Sr<sub>2</sub>NiPtO<sub>6</sub> (space group #8); r2SCAN+U; cell volume 244.4 Å³; number of atoms in the cell 20
cinnabar-type mercury selenide; r2SCAN+D3(BJ); cell volume 158.6 Å³; number of formula units Z 3
Ag5Au (space group Amm2); r²SCAN; cell volume (Z = 2) 208.3 Å³
Na<sub>2</sub>YLaTe<sub>4</sub> (space group #10); MACE-MPA-0 (machine-learned potential); cell volume 271.4 Å³; number of atoms in the cell 8; volume per atom 33.93 Å³
alpha-chromium oxyhydroxide (space group #166); r2SCAN+U; cell volume (hexagonal axes) 102.0 Å³; number of atoms in the cell 12
MnTcO<sub>3</sub> (space group #62); HSE; cell volume (20 atoms) 212.8 Å³
cobalt diphosphide (space group #14); r2SCAN+rVV10; cell volume (12 atoms) 154.2 Å³
BaPt<sub>3</sub>Si (space group #129); GGA-PBEsol; cell volume (Z = 2) 192.4 Å³
ZrCuInAl (space group #47); r2SCAN+SOC; cell volume (4 atoms) 71.09 Å³
Rh<sub>2</sub>Si (space group #62); r²SCAN; cell volume 157.6 Å³; number of formula units Z 4
hexagonal sodium bismuthide (space group #194); r2SCAN+rVV10; cell volume (Z = 2) 241.8 Å³
PdAg<sub>4</sub>Sn (space group #12); HSEsol; cell volume (12 atoms) 205.4 Å³
Cr<sub>5</sub>N<sub>6</sub> (space group #193); r²SCAN; cell volume (Z = 2) 191.8 Å³; volume per atom 8.720 Å³
LiVWO<sub>6</sub> (space group #8); r²SCAN; cell volume (18 atoms) 209.2 Å³; volume per atom 11.62 Å³
L12 TiRh<sub>3</sub>; r²SCAN; cell volume (Z = 1) 55.97 Å³
Ba<sub>2</sub>PbPdO<sub>4</sub> (space group #139); GGA-PBEsol; cell volume 275.6 Å³; number of atoms in the cell 16
NiPd<sub>3</sub>Si<sub>8</sub> (space group #221); r²SCAN; cell volume (Z = 1) 183.2 Å³; volume per atom 15.27 Å³
Zn<sub>4</sub>STe<sub>3</sub> (space group #160); GGA-PBEsol; cell volume (hexagonal axes, 24 atoms) 616.1 Å³; volume per atom 25.67 Å³
cementite (iron carbide); r²SCAN; cell volume (16 atoms) 153.9 Å³
Ge8S3Se3Te2 (space group Pm); LDA; cell volume (16 atoms) 352.3 Å³
In<sub>2</sub>AlGa<sub>3</sub>N<sub>6</sub> (space group #1); SOGGA11; cell volume (Z = 1) 149.6 Å³
SrCaIrGa (space group #160); r2SCAN+rVV10; cell volume (hexagonal axes, 12 atoms) 361.9 Å³
Mn<sub>3</sub>Zn<sub>2</sub>Ge<sub>5</sub> (space group #63); r²SCAN; cell volume (80 atoms) 1397 Å³
TaVCN (space group #160); PET-MAD-S 1.6 (machine-learned potential); cell volume (hexagonal axes, 12 atoms) 119.6 Å³; volume per atom 9.970 Å³